HSE06 + spin-orbit coupling run on monoclinic Ir-Bi compound IrBi2 [P21/c], conduction-band electrons finished: thermopower at 900 K for a doping level of 1e+18 cm⁻³ = -4 μV K⁻¹, thermopower at 900 K for a doping level of 1e+19 cm⁻³ = -29 μV K⁻¹, thermopower at 900 K for a doping level of 1e+20 cm⁻³ = -165 μV K⁻¹, thermopower at 900 K for a doping level of 1e+21 cm⁻³ = -118 μV K⁻¹
DFT-r2SCAN run on NaHg6In [Cmmm] finished: Hg 5d partial density of states at the Fermi level per eV per Hg atom = 0.007, In 5s partial density of states at the Fermi level per eV per In atom = 0.028, In 5p partial density of states at the Fermi level per eV per In atom = 0.64
DFT-r2SCAN run on tetragonal Rb2VBr5 (rubidium vanadium bromide) [I4mm], -1.6% uniaxial strain along [001] finished: cell parameter a = 7.908 Å, lattice constant c = 9.323 Å, density ρ = 3.540 g/cm³, nearest-neighbor distance averaged over all atoms = 2.753 Å, shortest bond length from V to its first coordination sphere = 2.344 Å, maximum first-shell V–neighbour separation r_max = 2.519 Å
DFT-r2SCAN run on CuSc5Se8 [F-43m] finished: E_hull = 49 meV per atom, cohesion energy = 4.89 eV/atom, density ρ = 4.48 g/cm³